First-principles data

cadmium dichloride (R-3m) was studied in r2SCAN0, where its cell volume V (hexagonal axes) equals 236.1 Å³, its number of atoms in the cell equals 9 and its volume per atom equals 26.23 Å³.
GaIrLaSi (Cmcm) was studied in MACE-MPA-0 (machine-learned potential), where its unit cell volume (16 atoms) equals 331.0 Å³ and its volume per atom equals 20.69 Å³.